- L12 Pt3Ni in Pm-3m: LDA (remark: doubtful; other calculations of this phase find no net moment) total spin moment 1.15 μB/formula unit
- Fe2Co3Pt3 in P-4m2: RPBE (remark: another spin order may be lower) net magnetic moment 12.30 μB per formula unit
- Pb2ReTcO6 in Imma: r²SCAN net moment 0.00 μB/formula unit
- PuPtIn in P-62m: r²SCAN magnetic moment 0.00 μB per formula unit
- Cs2Nb40Sb11Te4I2 in Imm2: r2SCAN+rVV10 net moment 0.00 μB/formula unit
- CsFeO2 in Ima2: GGA-PBE magnetic moment 0.00 μB per formula unit
- W3Si2O13 in P-1: r2SCAN+U total spin moment 0.00 μB/formula unit
- Ca4MgCo3S8 in Fmm2: GGA-PBEsol (remark: another spin order may be lower) total magnetic moment per formula unit 1.57 μB
- C4H14Br2CoN2O6 in P21/c: GGA-PBEsol (remark: another spin order may be lower) net magnetic moment per f.u. 3.00 μ_B
- Sr2SnWO6 in P1: r²SCAN net moment per formula unit 0.00 μB
- beta-Ti3Au in Pm-3n: GGA-PBEsol total magnetic moment 0.00 μB/formula unit
- FeCoPd4Pt10 in C2/m: HSE (remark: another spin order may be lower) total magnetic moment 10.25 μB/formula unit
- Mn2Ni in P4/nmm: GGA-PBEsol (remark: another spin order may be lower) net magnetic moment per f.u. 0.91 μ_B
- Mn2PtIn3 in P4/mmm: LAK (remark: another spin order may be lower) net moment per formula unit 7.18 μB
- MnSc16Ge15O56 in R-3m: r²SCAN (remark: the magnetic order is undecided) magnetic moment per formula unit 3.00 μB
- RbNa2Au3Sb2 in R-3m: r²SCAN magnetic moment 0.00 μB per formula unit
- LaCoSnN in P4/nmm: GGA-PBEsol total magnetic moment 0.37 μB/formula unit
- LiSrBi2Br in P4/nmm: r2SCAN+rVV10 magnetic moment 0.00 μB/formula unit
- K4CuIn5Se10 in I-4: r2SCAN+rVV10 net magnetic moment 0.00 μB per formula unit
- MnAu4 in C2/m: GGA-PBEsol (remark: not the ground state) total magnetic moment 0.00 μB/formula unit
- RbAuTi2Nb2O10 in P21/m: r²SCAN total magnetic moment per formula unit 0.00 μB
- SiP in R-3m: r2SCAN+rVV10 net moment 0.00 μB/formula unit
- Rh3PbSn2 in P6/mmm: r²SCAN magnetic moment 0.00 μB per formula unit
- GeIrTe in P21/c: GGA-PBE total magnetic moment 0.00 μB/formula unit